{"compound": "Bi3O4Cl", "space_group": "C2/c", "method": "AM05", "unit cell volume [Å³]": 609.3, "number of formula units Z": 4}
{"compound": "Cs3Pu(PO4)2", "space_group": "C2/m, #12", "method": "r²SCAN+U", "unit cell volume (28 atoms) [Å³]": 517.7, "volume per atom [Å³]": 18.49}
{"compound": "Y2GaGe2", "space_group": "Immm, #71", "method": "r2SCAN", "unit cell volume (10 atoms) [Å³]": 215.2, "volume per atom [Å³]": 21.52}
{"compound": "Mn2Ni2PdCu", "space_group": "I4mm, #107", "method": "PBEsol", "unit cell volume [Å³]": 295.2, "number of atoms in the cell": 24, "volume per atom [Å³]": 12.30}
{"compound": "WPt12", "space_group": "Im-3", "method": "PBEsol", "unit cell volume [Å³]": 404.4, "number of atoms in the cell": 26}
{"compound": "Ca2PtAg", "space_group": "Fm-3m, #225", "method": "r2SCAN", "unit cell volume [Å³]": 360.5, "number of formula units Z": 4}
{"compound": "Pd", "method": "HSE06", "unit cell volume [Å³]": 59.80, "number of atoms in the cell": 4}
{"compound": "Ta2VRh", "space_group": "P4/mmm", "method": "r2SCAN", "unit cell volume [Å³]": 62.60, "number of formula units Z": 1}
{"compound": "AlNi7", "space_group": "P2/m, #10", "method": "r2SCAN", "unit cell volume (Z = 1) [Å³]": 86.54, "volume per atom [Å³]": 10.82}
{"compound": "AlBNSb", "space_group": "P-6m2, #187", "method": "r²SCAN+D3(BJ)", "unit cell volume (4 atoms) [Å³]": 79.56, "volume per atom [Å³]": 19.89}
{"compound": "FePtInO5", "space_group": "P21, #4", "method": "r²SCAN+U", "unit cell volume [Å³]": 721.3, "number of atoms in the cell": 64}
{"compound": "MgLaZnIn", "space_group": "F-43m, #216", "method": "PBE0", "unit cell volume (16 atoms) [Å³]": 393.5}
{"compound": "Ga7P4Sb3", "space_group": "R3m, #160", "method": "BEEF-vdW", "unit cell volume (hexagonal axes) [Å³]": 1047, "number of atoms in the cell": 42}
{"compound": "Au5Ag6Ga", "space_group": "Immm", "method": "r2SCAN", "unit cell volume [Å³]": 414.1, "number of atoms in the cell": 24}
{"compound": "ZnHgBi2As2", "space_group": "Pm, #6", "method": "optPBE-vdW", "unit cell volume [Å³]": 164.2, "number of formula units Z": 1}
{"compound": "GaAl3P3As", "space_group": "Pmm2, #25", "method": "PBEsol", "unit cell volume (8 atoms) [Å³]": 167.6}
{"compound": "HfSiO4", "space_group": "P-4m2, #115", "method": "PET-OMat-S (machine-learned potential)", "unit cell volume [Å³]": 62.52, "number of atoms in the cell": 6}
{"compound": "CdSiAs2", "space_group": "Aem2", "method": "r2SCAN", "unit cell volume [Å³]": 775.4, "number of formula units Z": 8, "volume per atom [Å³]": 24.23}
{"compound": "Rb3TaSe2Po2", "space_group": "Fmm2, #42", "method": "PET-MAD-S 1.6 (machine-learned potential)", "unit cell volume [Å³]": 1303, "number of formula units Z": 4}
{"compound": "Nd10OSe14", "space_group": "I41/acd, #142", "method": "r2SCAN", "unit cell volume [Å³]": 5146, "number of formula units Z": 8}
{"compound": "LaZrAs2", "space_group": "R-3m", "method": "r2SCAN", "unit cell volume (hexagonal axes, 12 atoms) [Å³]": 292.1}
{"compound": "BP", "space_group": "P63mc, #186", "method": "r²SCAN+rVV10", "unit cell volume (Z = 4) [Å³]": 92.96, "volume per atom [Å³]": 11.62}
{"compound": "Zr4Ti2WBi", "space_group": "Amm2, #38", "method": "r2SCAN", "unit cell volume (Z = 2) [Å³]": 333.1}
{"compound": "Y3TiSn2N2", "space_group": "P3m1", "method": "PBEsol", "unit cell volume (8 atoms) [Å³]": 147.8}